Simulation summary

At the r2SCAN level, orthorhombic TiFe5 (Cmmm, #65) shows an E above hull of 31 meV atom⁻¹, a cohesive energy Ec of 4.75 eV atom⁻¹, a DOS at EF of 0.65 per eV per atom, a band value of the electronic specific heat coefficient of 9.24 mJ/(mol K²) and a crystal density of 7.44 g/cm^3.